Simulation summary

Formula; Symmetry; System; Theory; Remark; Formation energy with Fermi level in mid gap [eV]
CdGaSbSe; R3m; Ga vacancy, in the growth that favours it most; r2SCAN+rVV10 with HSE06 band edges; further charges may be stable; 2.17
Ag2MgGeO4; I-4; F on O's site, in equilibrium with the phases into which the crystal would decompose; r2SCAN with HSE06 band edges; -; 0.99
AgMgAsO4; No. 82; Al_Mg center, reservoirs: phases into which the host would decompose; r2SCAN with HSE06 band edges; further charges may be stable; 0.33
Ag2SnTeS2; Imm2; Sn on Ag's site, in the growth that favours it most; r2SCAN+rVV10 with HSE06 band edges; further charges may be stable; 0.61
M'-type YTaO4; -; Tb_Y center, under the most favorable growth conditions for the defect; r2SCAN with HSE06 band edges; -; 0.05
Sb2Te2S; R-3m; Te on Sb's site, in the growth that favours it most; r2SCAN+rVV10 with HSE06 band edges; further charges may be stable; 0.70
Ta6O13(TeO3)2; P63/m; Tm on Te's site, in the growth that favours it most; r2SCAN+rVV10 with HSE06 band edges; -; 0.88
chalcopyrite MgSiP2; -; Al_Mg center, under the most favorable growth conditions for the defect; r2SCAN with HSE06 band edges; further charges may be stable; 0.04
CaSe2O5; No. 61; Li_i center, under the most favorable growth conditions for the defect; r2SCAN with HSE06 band edges; further charges may be stable; 1.50
AgVO3·H2O; No. 62; Va_H center, under the most favorable growth conditions for the defect; r2SCAN+rVV10 with HSE06 band edges; further charges may be stable; 1.16
Sb4Se3S3; No. 26; Va_Sb center, 2b position, fractional coordinates 0.5, 0.42, 0.94, optimal growth conditions for forming the defect; r2SCAN+rVV10 with HSE06 band edges; further charges may be stable; 0.61
In2AlN3; Cmc21; Fe on In's site, in equilibrium with the phases into which the crystal would decompose; r2SCAN with HSE06 band edges; -; 0.72